Simulation summary

r²SCAN gives PtLaF7 in P2_1/c, monoclinic a modulus of elasticity in shear of 22.6 GPa, a Young's modulus of 57.2 GPa, a Poisson's coefficient ν of 0.27, a D_calc of 5.46 g/cc, a bulk modulus (K) of 37.5 GPa and a universal anisotropy index A^U of 3.8. r²SCAN predicts that TmRuGa3 in Pm-3m has a modulus of elasticity in shear of 65.6 GPa, a Young's modulus of 168 GPa, a Poisson's coefficient ν of 0.28, a D_calc of 9.41 g/cc, a bulk modulus (K) of 126 GPa and a universal anisotropy index A^U of 0.64. r²SCAN gives GaPd2Y2 in Immm, orthorhombic a modulus of elasticity in shear of 31.3 GPa, a Young's modulus of 85.3 GPa, a Poisson's coefficient ν of 0.36, a D_calc of 7.40 g/cc, a bulk modulus (K) of 102 GPa and a universal anisotropy index A^U of 1.2. r2SCAN+rVV10 gives Ba2OTe in P4/nmm, tetragonal a modulus of elasticity in shear of 18 GPa and a Young's modulus of 47 GPa.